First-principles data

| crystal | space group | case | functional | remark | result |
|---|---|---|---|---|---|
| tetragonal Tl2CdGeTe4 | #121 | - | r2SCAN+rVV10 | - | zz component of the Tl electric-field-gradient tensor in its principal axis system -7.15 ×10²¹ V/m²; EFG asymmetry parameter η at the Tl site 0.08; zz component of the Cd electric-field-gradient tensor in its principal axis system -3.10 ×10²¹ V/m²; EFG asymmetry parameter η at the Cd site 0.00; zz component of the Ge electric-field-gradient tensor in its principal axis system 0.40 ×10²¹ V/m²; EFG asymmetry parameter η at the Ge site 0.00 |
| orthorhombic MnNi4Pt | #65 | - | DFT (r2SCAN) | - | reflectance at 450 nm 57 %; reflectance at 550 nm 63 %; reflectance at 633 nm 66 %; reflectance at 650 nm 66 % |
| tetragonal Nb3Si (100) on a tetragonal Hf3Si2 (100) substrate | - | - | r2SCAN+rVV10 | - | work of separation 4.03 J/m²; shortest interfacial contact distance 2.54 Å; interfacial contact potential 0.24 eV |
| Rb2InGaTe4 | I-42m | - | r2SCAN+rVV10 | - | volume 34.8 Å3/atom |
| MgZn2O3 | Pmn21 | - | DFT-PBEsol | - | lowest optical phonon frequency at Γ (imaginary shown as negative) 67.14 1/cm; lattice thermal conductivity at room temperature, averaged over x, y and z 25.02 W/(m·K); lattice thermal conductivity (κ_xx + κ_yy + κ_zz)/3 at room temperature with one isotope per element 26.62 W/(m·K) |
| RbIn(SeO4)2 | R-3 | at 300 K | DFT (r2SCAN) | - | median speed of heat-carrying phonons along the highest-κ direction 1.5 km s⁻¹; median lifetime of the phonons responsible for heat conduction along the easiest heat-flow direction 3.0 ps |
| tetragonal Sr2CaTi3O9 | #123 | - | DFT (r2SCAN) | - | zz component of the Sr electric-field-gradient tensor in its principal axis system 0.197 ×10²¹ V/m²; EFG asymmetry parameter η at the Sr site 0.00; unsigned quadrupole coupling constant (QCC) of Sr 1.45 MHz; highest zero-field quadrupole resonance frequency of the Sr nuclei 0.242 MHz; zz component of the Ca electric-field-gradient tensor in its principal axis system -0.147 ×10²¹ V/m²; EFG asymmetry parameter η at the Ca site 0.00 |
| film of tetragonal AlInP2 (100) [zincblende (110)] on trigonal Ba3MgNb2O9 (11-20) | - | - | r2SCAN+rVV10 with HSE06 band edges | - | valence-band edge of the film above that of the substrate 3.23 eV; conduction-band edge of the film above that of the substrate 1.16 eV |
| hexagonal Cs2RbBi | #194 | - | r2SCAN+rVV10 | - | avg. Bader charge (Cs) 0.62 e; avg. Bader charge (Rb) 0.66 e; avg. Bader charge (Bi) -1.90 e |
| Cs2SeI4 | I4/mmm | - | r2SCAN+rVV10 | - | hull distance 54 meV atom⁻¹; E_coh per atom 2.44 eV atom⁻¹; volumetric mass density 4.07 g/cm^3; ΔH_f (incl. SOC) -0.997 eV atom⁻¹ |
| rhombohedral Co2Te3 | #167 | - | DFT (r2SCAN) | - | calculated SOC-corrected band gap 0.00 eV |
| tetragonal HgGa2Po4 | #82 | - | r2SCAN+rVV10 | - | electron band mass 0.03 m₀ |
| orthorhombic MgSb2 | #71 | - | r2SCAN+rVV10 | - | volumetric mass density 5.73 g/cm^3; energy relative to competing phases 140 meV atom⁻¹; E_coh per atom 2.60 eV atom⁻¹; N(E_F) 0.37 per eV per atom |
| ZrIrSi | P-62m | - | vdW-DF-C09 | doubtful: it includes the strain energy of another functional's geometry | ΔH_f -1.13 eV atom⁻¹ |
| monoclinic GaCl3 (gallium(III) chloride) | #12 | - | hybrid DFT (HSE06) | - | unit-cell edge length a 12.890 Å; cell length b 7.516 Å; unit-cell parameter c 7.615 Å; unit-cell angle β 127.86 ° |
| PbCoPuO6 | P-31c | - | r2SCAN+U | - | hull distance 89 meV atom⁻¹; volumetric mass density 8.04 g/cm^3; ΔH_f (incl. SOC) -1.863 eV atom⁻¹ |
| Rh2O3(II)-type aluminium oxide | - | sulfur-for-oxygen substitution (S_O), site 8d at 0.15 0.39 0.4 | hybrid DFT (HSE06) | further charges may be stable | (4+/2+) defect level above the top of the valence band 1.14 eV; (4+/2+) defect level below the bottom of the conduction band 6.35 eV; (2+/0) defect level above the top of the valence band 1.92 eV; (2+/0) defect level below the bottom of the conduction band 5.57 eV |
| NaAgGaAlO4 | P2/m | - | hybrid DFT (HSE06) | - | calculated energy band gap 3.30 eV |
| HfZrTi2Ir2 | Imm2 | 1 + 1 superlattice | vdW-DF-C09 | - | density of states N(E) averaged over approximately E_F ± 0.4 eV 0.772 states/eV per atom |
| tetragonal PrSeCl | #129 | on the lattice of PrTeCl | PBEsol+SOC | - | net magnetization 0.65 μ_B/atom |
| orthorhombic RhPTe | #61 | - | DFT (r2SCAN) | - | Rh 4d electron count per atom (filled states) 8.2; occupied Rh 4d band centre relative to the VBM -3.06 eV; P 3p electron count per atom (filled states) 3.4; occupied P 3p band centre relative to the VBM -3.81 eV; Te 5s electron count per atom (filled states) 1.8; occupied Te 5s band centre relative to the VBM -11.88 eV |
| film of cubic CuBr (110) on tetragonal AlInP2 (100) [zincblende (110)] | - | - | r2SCAN+rVV10 with HSE06 band edges | not checked against measurements | valence-band edge of the film above that of the substrate -0.23 eV; conduction-band edge of the film above that of the substrate -0.23 eV |
| Ba4Mn3TiO12 | R-3m | at 600 K | r2SCAN+U | - | frequency at 50% cumulative lattice thermal conductivity for 100 nm grains 70 1/cm; frequency at 90% cumulative lattice thermal conductivity for 100 nm grains 322 1/cm |
| rhombohedral ZnPdO3 | #148 | at 300 K | DFT (r2SCAN) | - | upper cut-off frequency enclosing 50% of the integrated spectral thermal conductivity κ(ω) 65 1/cm; upper cut-off frequency enclosing 90% of the integrated spectral thermal conductivity κ(ω) 168 1/cm |
| SrV4O9 | P4/n | O 1s core level | hybrid DFT (HSE06) | - | VBM-referenced binding energy (BE) 528.07 eV |
| trigonal HfPt3S8 | #164 | +3% biaxial strain in the (0001) plane, other dimensions held | GLLB-SC | - | calculated direct band gap 1.374 eV |
| orthorhombic Tm2BeO4 | #62 | - | hybrid DFT (HSE06) | 4f levels left out | calculated E_g^dir 5.79 eV; calculated SOC-corrected band gap 5.78 eV |
| cubic MgO (100) on a cubic ZnAl2O4 (100) substrate | - | - | r2SCAN+rVV10 | - | shortest interfacial contact distance 1.84 Å; interface dipole barrier -1.58 eV |
| cubic CuTi4S8 | #216 | - | DFT (r2SCAN) | - | Drude plasma frequency 2.1 eV; r.m.s. band velocity at the Fermi level 0.27 ×10⁶ m/s; logarithmic average phonon frequency ω_log 21 meV; α²F(ω)/ω-weighted RMS phonon energy 25 meV; electron-phonon coupling constant λ times mean square phonon energy 320 meV²; phonon energy at which the cumulative electron-phonon coupling λ(ω) reaches half its total 26 meV |
| tetragonal Y2ZrP3 | #139 | +0.5% biaxial strain in the (001) plane | rev-vdW-DF2 | - | density of states N(E) averaged over approximately E_F ± 0.2 eV 0.268 states/eV per atom; ΔE vs. the undeformed cell 0.847 meV atom⁻¹; mean in-plane normal stress in the tension-positive convention 1.362 GPa |
| orthorhombic Pt4AgTi5 | #47 | - | HISS | - | volume 15.4 Å3/atom |
| H-lanthanum orthoborate | #11 | vacant lanthanum site (Va_La) | hybrid DFT (HSE06) | - | (-/3-) defect level above the top of the valence band 1.54 eV; (-/3-) defect level below the bottom of the conduction band 4.72 eV |